GdLu2Cd3 (P4/mmm)
functional: two-component LDA
positron lifetime in the perfect crystal: 180 ps